V4CP2N (P-3m1) by PET-OMat-S (machine-learned potential) -> unit-cell volume (Z = 1) 88.97 Å³
ZnCrO4 (zinc chromium oxide) (Cmcm) by r2SCAN -> unit-cell volume (Z = 4) 286.1 Å³
MgGa2Se2Te2 (C2) by LDA -> unit-cell volume (14 atoms) 386.9 Å³
LiGeP (R3m) by PBEsol -> unit-cell volume (hexagonal axes, 9 atoms) 166.2 Å³
GeSi14C (P3m1) by GFN1-xTB (tight binding) -> unit-cell volume 331.3 Å³, number of formula units Z 1
Ga2NbO5 (P-1) by r2SCAN -> unit-cell volume 517.0 Å³, number of atoms in the cell 48
Pb2TiNbO6 (P4/mmm) by PBEsol+U -> unit-cell volume 127.3 Å³, number of atoms in the cell 10
W2Mo4RuCu (Pmmm) by PET-OMAD-S (machine-learned potential) -> unit-cell volume (Z = 1) 118.3 Å³
Sc2ZrN2 (R-3m) by PBEsol -> unit-cell volume (hexagonal axes) 211.8 Å³, number of atoms in the cell 15
BaAlSi (P-6m2) by r2SCAN -> unit-cell volume 83.45 Å³, number of formula units Z 1
HgCoAs2O7 (C2/c) by PBE+U -> unit-cell volume 689.5 Å³, number of atoms in the cell 44, volume per atom 15.67 Å³
Ga3Al3As4Sb2 (P3m1) by r2SCAN -> unit-cell volume (Z = 1) 300.0 Å³